| Formula | Space group | Method | Result |
|---|---|---|---|
| Cu1 In1 Sc1 | P63/mmc, hexagonal | GGA-PBEsol | cell volume V 108.9 Å³; number of atoms in the cell 6 |
| As5 La1 Sb1 Y5 | P1, triclinic | GGA-PBEsol | cell volume V 304.0 Å³; number of formula units Z 1 |
| Hf1 Ir2 Si1 | Cmcm, orthorhombic | r²SCAN | cell volume V 245.0 Å³; number of formula units Z 4 |
| Ca4Pd2Au | R-3m | GGA-PBEsol | cell volume V (hexagonal axes, 21 atoms) 515.1 Å³ |
| wurtzite GaP | P63mc | PW91 | cell volume V (4 atoms) 84.94 Å³; volume per atom 21.24 Å³ |
| In6 O12 Re1 | R-3, rhombohedral | r²SCAN | cell volume V (hexagonal axes) 701.7 Å³; number of formula units Z 3; volume per atom 12.31 Å³ |
| Mo1 Ta1 Ti1 W1 | Cmm2, orthorhombic | HSE | cell volume V 129.9 Å³; number of formula units Z 2 |
| LiBeN | Pnma | r2SCAN+rVV10 | cell volume V 78.84 Å³; number of atoms in the cell 12 |